First-principles data

PBEsol run on Cd2SeTe (space group Cm), Al substituting for Cd (site 3 of 4), 1 in 16 finished: substitution energy = 0.5 eV
r2SCAN run on Cs2ThBr2Cl3I (space group No. 42) (remark: doubtful: the cell and its end members may not have kept one structure) finished: energy of mixing from Cs2ThBr5I and Cs2ThCl5I in the I4mm structure = 1.205 meV/atom
r2SCAN run on Zr(O2)(SO4) (space group No. 62) finished: field gradient Vzz (Zr) = 2.38 ×10²¹ V/m², field gradient's asymmetry (Zr) = 0.39, quadrupole coupling size (Zr) = 10.1 MHz, highest NQR line (Zr) = 2.96 MHz, field gradient Vzz (S) = 0.40 ×10²¹ V/m², field gradient's asymmetry (S) = 0.74
HSE06 run on RbMnP3O9 (space group No. 62) finished: calculated band gap = 5.4 eV
r²SCAN+rVV10 with HSE06 band edges run on P-3m1 MgO2H2(0001)/P6_3mc CdSe(10-10) interface finished: valence offset (film less substrate) = 0.152 eV, conduction offset (film less substrate) = 5.24 eV
HSE06+BSE run on sodium yttrium oxide (space group No. 166) finished: binding energy of the lowest direct exciton = 0.825 eV, energy of the lowest bright exciton = 5.266 eV, refractive index at 589 nm with excitons = 1.963
r²SCAN+U run on Mn3Sb(PO4)4 (space group No. 8) finished: electrons per atom (filled shells, P 3p) = 1.0, band centre from the valence band top (filled shells, P 3p) = -6.84 eV, electrons per atom (filled shells, O 2p) = 5.0, band centre from the valence band top (filled shells, O 2p) = -4.71 eV
HSEsol run on PrNi5 (space group No. 191) (remark: 4f moments left out) finished: magnetic moment = 0.4 μB/atom
LDA run on Bi2Te2S (space group No. 12) finished: highest zone-centre vibration of the computed cell = 196.4 cm⁻¹
HSE06 run on alpha-germanium, H interstitial complexed with substitutional C (H(i)–C(Ge)) (remark: at or just beyond a band edge in HSE06) finished: transition level above valence band (+1/0) = 0.01 eV, transition level below conduction band (+1/0) = 0.74 eV
r²SCAN+SOC run on BaCuSb (space group P63/mmc) (remark: The undoped crystal's own electrons and holes change the coefficient by 10 μV/K or more up to 10²⁰ per cm³ at 300 K, up to 10²⁰ at 600 K and up to 10²⁰ at 900 K, and the second set's often at heavier doping and lower temperature too. Those values, of which some even have their sign reversed, hang on the overlap, and on giving electrons and holes the same relaxation time. r2SCAN can close a real gap. HSE06 gives these bands no gap) finished: undoped Seebeck coefficient (300 K) = -16 μV/K, undoped Seebeck coefficient (600 K) = -6 μV/K, undoped Seebeck coefficient (900 K) = 3 μV/K
r2SCAN run on SrNb4O6 (space group No. 123) finished: states at the Fermi level = 0.22 per eV per atom
r²SCAN with dielectric-dependent hybrid r²SCAN band edges run on film of epitaxial Nd2O3 on Si(111) (remark: this method failed its lab check; 4f levels left out) finished: hole barrier = 2.83 eV, photoemission threshold = 3.33 eV
r2SCAN run on La5Au2 (space group No. 15), (110) slab, top layer La, then Au finished: outer atoms move out from slab middle (La) = -0.41 Å
r2SCAN run on Ag3GeSe2S2 (space group No. 5) finished: field gradient Vzz (Ge) = -0.59 ×10²¹ V/m², field gradient's asymmetry (Ge) = 0.89, quadrupole coupling size (Ge) = 2.78 MHz, highest NQR line (Ge) = 0.431 MHz, field gradient Vzz (Se) = 26.7 ×10²¹ V/m², field gradient's asymmetry (Se) = 0.12
r²SCAN+rVV10 run on CuZn2AlTe4 (space group No. 121) finished: elastic constant (C11) = 77.7 GPa, elastic constant (C12) = 43.7 GPa, elastic constant (C13) = 44.5 GPa, elastic constant (C33) = 77.5 GPa, elastic constant (C44) = 35.5 GPa, elastic constant (C66) = 35.1 GPa